First-principles data

At the PBEsol+DMFT level, CrB-type vanadium monoboride (VB) (uniaxial strain ∥ [100]: -0.75%) shows an electronic specific-heat coefficient γ of 1.786 mJ/(mol K²).
At the PBEsol+DMFT level, the (100) Hf2Ni2Ga surface (P4/mbm, #127) (10.3 Å thick layer) shows an electronic specific-heat coefficient γ of 10.810 mJ/(mol K²).